First-principles data

KAlS2 (C2/c) / MVS (remark: doubtful) / hole effective mass m_h* harmonically averaged over directions: 2.398 m_e
Ca5Al2Si3O14 (P1) / r²SCAN / modulus of elasticity in shear: 37 GPa / Young's modulus (Y): 94 GPa
CrTi2Te6 (P-3m1) / r2SCAN+rVV10 / total DOS at the Fermi energy calculated with SOC: 0.43 per eV per atom
Mg2Ag2Bi (P4/mbm) / r²SCAN / average Bader volume of Mg: 7.1 Å3 / average Bader volume of Ag: 29.2 Å3 / average Bader volume of Bi: 33.0 Å3
non-crystalline indium magnesium oxide (In0.82Mg0.18O1.41) / r2SCAN+rVV10 (remark: a learned potential made the glass) / Cahill-Pohl lower limit to the thermal conductivity at 300 K: 0.92 W/m·K / high-temperature minimum thermal conductivity (Cahill model): 1.0 W/m·K / speed of sound (longitudinal): 5.11 km/s / shear wave velocity: 2.56 km/s
KNaTeO3·3H2O (P31c) / r²SCAN / modulus of elasticity in shear: 17.0 GPa / Young's modulus (Y): 42.6 GPa / ν: 0.25 / density: 2.97 g/cm³ / bulk modulus: 28.6 GPa / universal anisotropy factor A_U: 0.17
gahnite (ZnAl2O4), substitutional manganese impurity at the zinc site / HSE / 0–0 transition energy for electron capture starting from charge state +1: 4.45 eV / relaxation energy for electron capture in charge state +1: 1.42 eV / mean phonon energy E_ph for capture of an electron by the +1 charge state: 87 meV / lower bound on the Huang–Rhys factor S for electron capture in charge state +1: 16.3 / classical activation energy for non-radiative electron capture by a centre of charge +1: 1.61 eV / PL band maximum ħω_max for radiative capture of a CBM electron in charge state +1: 3.02 eV
SrBi2S4 (R3m), R3m order with 10% unlike pairs / HSE06+D3(BJ) (remark: doubtful: it includes the strain energy of another functional's geometry) / total energy minus that of the R-3m configuration in which 40% of pairs are unlike: 127.2 meV per atom